Simulation summary

HfTiSi in Ima2 by r2SCAN -> lowest optical phonon at the zone centre (negative if imaginary) 121.5 cm⁻¹
PbCdBr2I2 in C2/m, +3.38% shear strain between [010] and [001] by PET-OMat-S+D3(BJ) (machine-learned potential) -> lowest optical phonon at the zone centre (negative if imaginary) 29.34 cm⁻¹
Y₂Sc₂AlN₅ in #160, -2% uniaxial strain along [1-100] by r2SCAN -> lowest optical phonon at the zone centre (negative if imaginary) 102.7 cm⁻¹
Ti₂N (dititanium nitride) in #164, +2.4% shear strain between [11-20] and [1-100] by LDA -> lowest optical phonon at the zone centre (negative if imaginary) 194.5 cm⁻¹
InGa3P2As2 in R3m by PBEsol -> lowest optical phonon at the zone centre (negative if imaginary) 41.17 cm⁻¹, mean lattice thermal conductivity at 300 K 17.01 W/(m K), lattice thermal conductivity across the c axis at 300 K 19.49 W/(m K), mean lattice thermal conductivity at 300 K with a single isotope of each element 17.27 W/(m K)
CuAu-I ordered In₀.₅Ga₀.₅As in #115 by r2SCAN -> lowest optical phonon at the zone centre (negative if imaginary) 64.89 cm⁻¹, mean lattice thermal conductivity at 300 K 21.58 W/(m K), lattice thermal conductivity across the c axis at 300 K 22.02 W/(m K), lattice thermal conductivity along the c axis at 300 K 20.71 W/(m K), mean lattice thermal conductivity at 300 K with a single isotope of each element 21.71 W/(m K) [experiment: In0.5Ga0.5As (alloy, F-43m): thermal conductivity 0.05 W/(cm K) (polycrystal, lattice part, minimum of the alloy series)]
ordered Sn₀.₂₅Si₀.₇₅ in #156 by PBEsol -> lowest optical phonon at the zone centre (negative if imaginary) 38.54 cm⁻¹
CsKAg₂O₄ in #5, -3% biaxial strain in the (001) plane by PBEsol -> lowest optical phonon at the zone centre (negative if imaginary) 57.88 cm⁻¹, mean electronic relative permittivity 4.013, long-wavelength refractive index (mean over directions) 2.003
CoNiSn₄ in #123 by SevenNet-0 (machine-learned potential) -> lowest optical phonon at the zone centre (negative if imaginary) 29.74 cm⁻¹
W₅Nb₄ in #12 by PBEsol -> lowest optical phonon at the zone centre (negative if imaginary) 82.87 cm⁻¹
SrThBr₆ in #12 by HSE06+D3(BJ) -> lowest optical phonon at the zone centre (negative if imaginary) 22.87 cm⁻¹
RbK₂NaBr₄ in #10, +3% biaxial strain in the (001) plane, other dimensions held by r2SCAN -> lowest optical phonon at the zone centre (negative if imaginary) 33.45 cm⁻¹, mean electronic relative permittivity 2.429, long-wavelength refractive index (mean over directions) 1.559